Calculated properties

formula & symmetry & method & result \\
\hline
MgMn4Ga3 & R-3m & PET-OMat-S (machine-learned potential) & unit cell volume (hexagonal axes) 337.2 Å³; number of atoms in the cell 24; volume per atom 14.05 Å³ \\
Li5TaO5 & C2/m & DFT-PBEsol & volume of the conventional unit cell (22 atoms) 212.7 Å³ \\
Al3Ga2As5 & Imm2 & DFT-r2SCAN & conventional cell volume 456.8 Å³; number of formula units Z 2 \\
Ti6PdSb & Fm-3m & DFT-r2SCAN & volume of the unit cell 541.1 Å³; number of atoms in the cell 32 \\
Li2CdS2 & P-3m1 & r²SCAN+rVV10 & volume of the conventional unit cell 85.55 Å³; number of atoms in the cell 5 \\
HfTeH2 & R-3m & optB88-vdW & volume of the conventional unit cell (hexagonal axes, Z = 6) 355.4 Å³; volume per atom 14.81 Å³ \\
RbMgTlF4 & I4mm & r²SCAN+D4 & unit cell volume 226.1 Å³; number of formula units Z 2 \\
Mg5SSe4 & Immm & DFT-r2SCAN & volume of the conventional unit cell 396.2 Å³; number of atoms in the cell 20; volume per atom 19.81 Å³ \\